DFT results

1. amorphous In₄₀O₆₀, La_In center, mean over sites: DFT-HSE06 (remark: this method missed its lab check; a learned potential made the glass; only 1 of 6 sites gave a value) vertical charge transition level above the VBM, charge 0 to +1 0.12 eV, vertical charge transition level below the CBM, charge 0 to +1 2.08 eV
2. amorphous HfO2, Ti on Hf's site, mean over sites: DFT-HSE06 (remark: this method missed its lab check; a learned potential made the glass; only 1 of 6 sites gave a value) vertical charge transition level above the VBM, charge 0 to +1 -0.22 eV, vertical charge transition level below the CBM, charge 0 to +1 5.86 eV, vertical charge transition level above the VBM, charge -1 to -2 5.96 eV, vertical charge transition level below the CBM, charge -1 to -2 -0.33 eV
3. amorphous La₄₀O₆₀, Auᵢ center, mean over sites: DFT-HSE06 (remark: this method missed its lab check; a learned potential made the glass) vertical charge transition level above the VBM, charge 0 to -1 3.56 eV, vertical charge transition level below the CBM, charge 0 to -1 1.17 eV, vertical charge transition level above the VBM, charge -1 to 0 0.40 eV, vertical charge transition level below the CBM, charge -1 to 0 4.34 eV
4. amorphous O₆₆.₆₇Sn₃₃.₃₃, Si_Sn center, mean over sites: DFT-HSE06 (remark: this method missed its lab check; a learned potential made the glass; often inside a band) vertical charge transition level above the VBM, charge +1 to 0 2.49 eV, vertical charge transition level below the CBM, charge +1 to 0 -0.20 eV
5. amorphous Al₂₀La₂₀O₆₀, Ta_La center, mean over sites: DFT-HSE06 (remark: this method missed its lab check; a learned potential made the glass; only 3 of 6 sites gave a value) vertical charge transition level above the VBM, charge +2 to +1 5.06 eV, vertical charge transition level below the CBM, charge +2 to +1 0.21 eV, vertical charge transition level above the VBM, charge +1 to 0 5.41 eV, vertical charge transition level below the CBM, charge +1 to 0 -0.14 eV
6. amorphous HfSiO4, interstitial C, mean over sites: DFT-HSE06 (remark: this method missed its lab check; a learned potential made the glass) vertical charge transition level above the VBM, charge -2 to -1 2.42 eV, vertical charge transition level below the CBM, charge -2 to -1 3.52 eV, vertical charge transition level above the VBM, charge -3 to -2 2.46 eV, vertical charge transition level below the CBM, charge -3 to -2 3.48 eV
7. amorphous O₇₁.₄₃Ta₂₈.₅₇, Cᵢ center, mean over sites: DFT-HSE06 (remark: this method missed its lab check; a learned potential made the glass) vertical charge transition level above the VBM, charge +3 to +4 0.98 eV, vertical charge transition level below the CBM, charge +3 to +4 3.87 eV, vertical charge transition level above the VBM, charge +1 to +2 2.62 eV, vertical charge transition level below the CBM, charge +1 to +2 2.26 eV, vertical charge transition level above the VBM, charge 0 to +1 2.13 eV, vertical charge transition level below the CBM, charge 0 to +1 2.75 eV
8. amorphous Al₂₅O₆₂.₅Si₁₂.₅, Nᵢ center, mean over sites: DFT-HSE06 (remark: this method missed its lab check; a learned potential made the glass; HSE06 spreads holes too much in silica; often inside a band) vertical charge transition level above the VBM, charge 0 to +1 -0.18 eV, vertical charge transition level below the CBM, charge 0 to +1 5.95 eV
9. amorphous N₀.₅₇₁₄Si₀.₄₂₈₆, Feᵢ center, mean over sites: DFT-HSE06 (remark: this method missed its lab check in oxides; a learned potential made the glass; only 2 of 6 sites gave a value) vertical charge transition level above the VBM, charge +1 to 0 3.81 eV, vertical charge transition level below the CBM, charge +1 to 0 0.64 eV
10. amorphous O₆₀Y₄₀, Cuᵢ center, mean over sites: DFT-HSE06 (remark: this method missed its lab check; a learned potential made the glass; only 2 of 5 sites gave a value) vertical charge transition level above the VBM, charge +2 to +3 -0.63 eV, vertical charge transition level below the CBM, charge +2 to +3 5.83 eV
11. amorphous Al2O3, Ga on Al's site, mean over sites: DFT-HSE06 (remark: this method missed its lab check; a learned potential made the glass; often inside a band) vertical charge transition level above the VBM, charge -1 to -2 6.15 eV, vertical charge transition level below the CBM, charge -1 to -2 -0.76 eV
12. amorphous Zr2Al2O7, interstitial Cu, mean over sites: DFT-HSE06 (remark: this method missed its lab check; a learned potential made the glass) vertical charge transition level above the VBM, charge -1 to 0 2.61 eV, vertical charge transition level below the CBM, charge -1 to 0 2.68 eV
13. amorphous N₁₈.₁₈O₄₅.₄₅Si₃₆.₃₆, Niᵢ center, mean over sites: DFT-HSE06 (remark: this method missed its lab check in oxides; a learned potential made the glass; HSE06 spreads holes too much in silica; often inside a band) vertical charge transition level above the VBM, charge +1 to +2 -0.61 eV, vertical charge transition level below the CBM, charge +1 to +2 6.01 eV
14. amorphous Al₂₈.₅₇Mg₁₄.₂₉O₅₇.₁₄, Hf_Al center, mean over sites: DFT-HSE06 (remark: this method missed its lab check; a learned potential made the glass) vertical charge transition level above the VBM, charge 0 to +1 3.18 eV, vertical charge transition level below the CBM, charge 0 to +1 2.00 eV, vertical charge transition level above the VBM, charge -1 to 0 3.51 eV, vertical charge transition level below the CBM, charge -1 to 0 1.65 eV
15. amorphous AlN, Mg on Al's site, mean over sites: DFT-HSE06 (remark: this method missed its lab check in oxides; a learned potential made the glass; only 3 of 6 sites gave a value) vertical charge transition level above the VBM, charge 0 to -1 2.05 eV, vertical charge transition level below the CBM, charge 0 to -1 1.47 eV
16. a-InGaZnO4, Al(In) defect, avg. over sites: DFT-HSE06 (remark: this method missed its lab check; a learned potential made the glass; only 2 of 6 sites gave a value) vertical charge transition level above the VBM, charge +1 to 0 1.64 eV, vertical charge transition level below the CBM, charge +1 to 0 1.06 eV
17. amorphous O₆₆.₆₇Si₃₃.₃₃, Sn_Si center, mean over sites: DFT-HSE06 (remark: this method missed its lab check; a learned potential made the glass; HSE06 spreads holes too much in silica) vertical charge transition level above the VBM, charge -2 to -1 4.30 eV, vertical charge transition level below the CBM, charge -2 to -1 3.20 eV
18. amorphous Hf₁₈.₁₈N₁₈.₁₈O₄₅.₄₅Si₁₈.₁₈, Si_O center, mean over sites: DFT-HSE06 (remark: this method missed its lab check in oxides; a learned potential made the glass; often inside a band) vertical charge transition level above the VBM, charge -1 to -2 4.32 eV, vertical charge transition level below the CBM, charge -1 to -2 0.09 eV
19. amorphous O₆₆.₆₇Zr₃₃.₃₃, Se_Zr center, mean over sites: DFT-HSE06 (remark: this method missed its lab check; a learned potential made the glass; often inside a band) vertical charge transition level above the VBM, charge 0 to +1 -0.10 eV, vertical charge transition level below the CBM, charge 0 to +1 5.31 eV
20. amorphous O₆₆.₆₇Si₁₆.₆₇Zr₁₆.₆₇, Nᵢ center, mean over sites: DFT-HSE06 (remark: this method missed its lab check; a learned potential made the glass) vertical charge transition level above the VBM, charge +1 to 0 4.14 eV, vertical charge transition level below the CBM, charge +1 to 0 1.43 eV, vertical charge transition level above the VBM, charge 0 to +1 0.82 eV, vertical charge transition level below the CBM, charge 0 to +1 4.75 eV, vertical charge transition level above the VBM, charge 0 to -1 5.22 eV, vertical charge transition level below the CBM, charge 0 to -1 0.34 eV
21. amorphous Al₄₂.₈₆N₁₄.₂₉O₄₂.₈₆, Si_Al center, mean over sites: DFT-HSE06 (remark: this method missed its lab check in oxides; a learned potential made the glass; only 1 of 6 sites gave a value) vertical charge transition level above the VBM, charge 0 to -1 4.97 eV, vertical charge transition level below the CBM, charge 0 to -1 -0.08 eV